DFT results

crystal  symmetry  method  result
tetragonal Sr2MgZn4Ge3  P-4m2  r2SCAN  convex hull distance ΔE_hull 50 meV per atom; energy of cohesion 2.69 eV atom⁻¹; total density of states (TDOS) at EF 0.21 per eV per atom; bare Sommerfeld coefficient 5.0 mJ/(mol K²); ρ 5.48 g/cm3
tetragonal Ta5B2P  I4/mcm  r2SCAN  convex hull distance ΔE_hull 0.0 meV per atom; energy of cohesion 7.77 eV atom⁻¹; total density of states (TDOS) at EF 0.17 per eV per atom; bare Sommerfeld coefficient 3.28 mJ/(mol K²); ρ 14.58 g/cm3; ΔEf with SOC -0.834 eV atom⁻¹
hexagonal GaAl11  P6/mmm  r2SCAN  convex hull distance ΔE_hull 117 meV per atom; energy of cohesion 3.41 eV atom⁻¹; total density of states (TDOS) at EF 0.39 per eV per atom; bare Sommerfeld coefficient 11.0 mJ/(mol K²); ρ 3.06 g/cm3
YMg2As2  P-3m1  r2SCAN  convex hull distance ΔE_hull 94 meV per atom; energy of cohesion 3.69 eV atom⁻¹; total density of states (TDOS) at EF 0.29 per eV per atom; bare Sommerfeld coefficient 3.45 mJ/(mol K²); ρ 4.29 g/cm3
tetragonal SrRh4Zn8  I4/mmm  r2SCAN  convex hull distance ΔE_hull 31 meV per atom; energy of cohesion 3.12 eV atom⁻¹; total density of states (TDOS) at EF 0.34 per eV per atom; bare Sommerfeld coefficient 10.4 mJ/(mol K²); ρ 8.29 g/cm3
orthorhombic Y2CuSn  Amm2  r2SCAN  convex hull distance ΔE_hull 104 meV per atom; energy of cohesion 4.40 eV atom⁻¹; total density of states (TDOS) at EF 0.52 per eV per atom; bare Sommerfeld coefficient 4.88 mJ/(mol K²); ρ 5.96 g/cm3; ΔEf with SOC -0.548 eV atom⁻¹
rhombohedral CaNi2CuGa4  R-3m  r2SCAN  convex hull distance ΔE_hull 101 meV per atom; energy of cohesion 3.67 eV atom⁻¹; total density of states (TDOS) at EF 0.39 per eV per atom; bare Sommerfeld coefficient 7.36 mJ/(mol K²); ρ 6.49 g/cm3
orthorhombic ZrRu6Al5  Immm  r2SCAN  convex hull distance ΔE_hull 4 meV per atom; energy of cohesion 5.84 eV atom⁻¹; total density of states (TDOS) at EF 0.79 per eV per atom; bare Sommerfeld coefficient 22.3 mJ/(mol K²); ρ 8.25 g/cm3
Cr2Rh  Fd-3m  r2SCAN  convex hull distance ΔE_hull 248 meV per atom; energy of cohesion 3.99 eV atom⁻¹; total density of states (TDOS) at EF 0.64 per eV per atom; bare Sommerfeld coefficient 4.50 mJ/(mol K²); ρ 9.44 g/cm3
MgCu2-type PrNi2  -  r2SCAN  convex hull distance ΔE_hull 32 meV per atom; total density of states (TDOS) at EF 0.43 per eV per atom; bare Sommerfeld coefficient 3.00 mJ/(mol K²); ρ 8.82 g/cm3
hexagonal Sr2Zn2GeSi  P-6m2  r2SCAN  convex hull distance ΔE_hull 1 meV per atom; energy of cohesion 3.09 eV atom⁻¹; total density of states (TDOS) at EF 0.16 per eV per atom; bare Sommerfeld coefficient 2.22 mJ/(mol K²); ρ 4.66 g/cm3
LiNd2Si2  P4/mbm  r2SCAN  convex hull distance ΔE_hull 40 meV per atom; total density of states (TDOS) at EF 0.48 per eV per atom; bare Sommerfeld coefficient 5.70 mJ/(mol K²); ρ 4.88 g/cm3; net non-4f magnetic moment 0.86 μB per formula unit
tetragonal ScVRu2  P4/mmm  r2SCAN  convex hull distance ΔE_hull 47 meV per atom; energy of cohesion 5.80 eV atom⁻¹; total density of states (TDOS) at EF 0.42 per eV per atom; bare Sommerfeld coefficient 3.92 mJ/(mol K²); ρ 8.45 g/cm3
ScZr2NiIr2Al3  Amm2  r2SCAN  convex hull distance ΔE_hull 39 meV per atom; energy of cohesion 5.90 eV atom⁻¹; total density of states (TDOS) at EF 0.58 per eV per atom; bare Sommerfeld coefficient 12.24 mJ/(mol K²); ρ 8.29 g/cm3; ΔEf with SOC -0.894 eV atom⁻¹
Hf3Ni2Ir  Cmmm  r2SCAN  convex hull distance ΔE_hull 76 meV per atom; energy of cohesion 6.53 eV atom⁻¹; total density of states (TDOS) at EF 0.63 per eV per atom; bare Sommerfeld coefficient 8.88 mJ/(mol K²); ρ 14.29 g/cm3; ΔEf with SOC -0.620 eV atom⁻¹
tetragonal La2Pd3AuGe4  P-4m2  r2SCAN  convex hull distance ΔE_hull 3 meV per atom; energy of cohesion 4.74 eV atom⁻¹; total density of states (TDOS) at EF 0.42 per eV per atom; bare Sommerfeld coefficient 10.0 mJ/(mol K²); ρ 9.10 g/cm3; ΔEf with SOC -0.839 eV atom⁻¹
tetragonal ScMgZr  P4/nmm  r2SCAN  convex hull distance ΔE_hull 19 meV per atom; energy of cohesion 3.83 eV atom⁻¹; total density of states (TDOS) at EF 0.70 per eV per atom; bare Sommerfeld coefficient 4.95 mJ/(mol K²); ρ 3.79 g/cm3
monoclinic PtAgZn4  C2/m  r2SCAN  convex hull distance ΔE_hull 75 meV per atom; energy of cohesion 2.64 eV atom⁻¹; total density of states (TDOS) at EF 0.25 per eV per atom; bare Sommerfeld coefficient 3.48 mJ/(mol K²); ρ 10.73 g/cm3; ΔEf with SOC -0.225 eV atom⁻¹
Zr10IrSb5  I422  r2SCAN  convex hull distance ΔE_hull 13 meV per atom; energy of cohesion 5.60 eV atom⁻¹; total density of states (TDOS) at EF 0.70 per eV per atom; bare Sommerfeld coefficient 26.4 mJ/(mol K²); ρ 8.17 g/cm3; ΔEf with SOC -0.800 eV atom⁻¹
tetragonal Ba2Ti2Fe2As4O  I4/mmm  r2SCAN  convex hull distance ΔE_hull 1 meV per atom; energy of cohesion 4.67 eV atom⁻¹; total density of states (TDOS) at EF 0.21 per eV per atom; bare Sommerfeld coefficient 5.5 mJ/(mol K²); ρ 5.81 g/cm3
AgCu2IrCl8  P-1  r2SCAN  convex hull distance ΔE_hull 50 meV per atom; energy of cohesion 3.02 eV atom⁻¹; total density of states (TDOS) at EF 0.44 per eV per atom; bare Sommerfeld coefficient 12.4 mJ/(mol K²); ρ 4.31 g/cm3; ΔEf with SOC -0.682 eV atom⁻¹
monoclinic BiAsSe  C2/m  r²SCAN+rVV10  convex hull distance ΔE_hull 86 meV per atom; energy of cohesion 2.94 eV atom⁻¹; total density of states (TDOS) at EF 0.011 per eV per atom; bare Sommerfeld coefficient 0.09 mJ/(mol K²); ρ 7.30 g/cm3; ΔEf with SOC -0.115 eV atom⁻¹
Zr3Ru2Pt  P4/mmm  r2SCAN  convex hull distance ΔE_hull 100 meV per atom; energy of cohesion 6.67 eV atom⁻¹; total density of states (TDOS) at EF 0.64 per eV per atom; bare Sommerfeld coefficient 9.00 mJ/(mol K²); ρ 10.45 g/cm3; ΔEf with SOC -0.775 eV atom⁻¹
hexagonal Nb4AlC2Sb  P-6m2  r2SCAN  convex hull distance ΔE_hull 69 meV per atom; energy of cohesion 6.39 eV atom⁻¹; total density of states (TDOS) at EF 0.30 per eV per atom; bare Sommerfeld coefficient 5.68 mJ/(mol K²); ρ 7.41 g/cm3; ΔEf with SOC -0.502 eV atom⁻¹